Computed values

Task: estimate the SevenNet-0 (machine-learned potential) result for trigonal CdBa2H6 in #164.
Answer: elastic stiffness constant C44 16.21 GPa, Poisson's ratio (Voigt–Reuss–Hill average) 0.310, longitudinal sound speed in the polycrystalline material 3.516 km/s, S-wave velocity of the polycrystalline material 1.844 km/s and Debye temperature from elastic constants 250.8 K

Q: What does DFT (r2SCAN) give for monoclinic Sc5O in #15?
A: The cell volume per atom is 20.4 Å³ per atom.

Q: What does HSE06 + spin-orbit coupling give for p-type carriers in monoclinic In2Ag2SiSe6 in #9?
A: The 600 K Seebeck coefficient when doped to 1e+18 carriers per cubic centimeter is 646 μV/K, the 600 K Seebeck coefficient when doped to 1e+19 carriers per cubic centimeter is 449 μV/K, the 600 K Seebeck coefficient when doped to 1e+20 carriers per cubic centimeter is 263 μV/K and the 600 K Seebeck coefficient when doped to 1e+21 carriers per cubic centimeter is 115 μV/K.

Q: What does DFT (r2SCAN) give for tetragonal SnGa2 in #139?
A: The average Bader volume of Ga is 19.3 Å3 and the average Bader volume of Sn is 24.9 Å3.

Q: What does PBEsol+U give for monoclinic Nb3O5 in #9?
A: The clamped-ion dielectric permittivity ε(∞) is 7.15, the ε_ion is 7.93, the RI is 2.67, the birefringence is 0.068, the normal-incidence reflectance below the band gap is 0.207 and the electronic polarizability volume is 16.2 Å³ per formula unit.

Q: What does DFT (r2SCAN) give for orthorhombic CrS2H in #62?
A: The cell volume per atom is 15.2 Å³ per atom.

Task: estimate the r2SCAN+rVV10 result for monoclinic InBeLiBr4 in #11.
Answer: occupation n_5s per In atom 1.9, normalized first moment of the occupied In 5s projected density of states about the VBM -2.11 eV, occupation n_5p per In atom 0.7, occupation n_4p per Br atom 5.4 and normalized first moment of the occupied Br 4p projected density of states about the VBM -2.21 eV

Q: What does TM give for orthorhombic Mg3BeSe2Te2 in #25 (remark: doubtful)?
A: The mh* (harmonic average over directions) is 0.697 mₑ.

Q: What does hybrid DFT (HSE06) give for a pair made of a Ge dopant on an Al site and a Ti dopant on an Al site in α-Al2O3 (remark: some electrons of Ge_Al(-3) may be the host's own)?
A: The binding energy of the complex ((Ge_Al–Ti_Al)[4−] formed from Ge_Al[3−] + Ti_Al[1−], positive = bound) is -0.44 eV.

Task: estimate the r2SCAN+rVV10 result for P63mc CdS(11-20) on C2221 Y3TaO7(110).
Answer: work of separation W_sep 1.01 J/m^2, closest atomic contact across the interface 2.19 angstrom and interfacial dipole 0.70 eV

Task: estimate the r2SCAN+rVV10 with HSE06 band edges result for a N dopant on a P site in triclinic CuP10 in #2 (2i site at (0.25, 0.91, 0.55), under the growth conditions most favorable for the defect).
Answer: ΔHf (EF = E_VBM + Eg/2) 1.28 eV

Q: What does DFT (r2SCAN) give for monoclinic Ca3Sr2Ge4 in #14?
A: The occupation n_4s per Ge atom is 1.6, the centroid of the occupied Ge 4s PDOS (EF = 0) is -7.75 eV, the occupation n_4p per Ge atom is 3.8 and the centroid of the occupied Ge 4p PDOS (EF = 0) is -1.48 eV.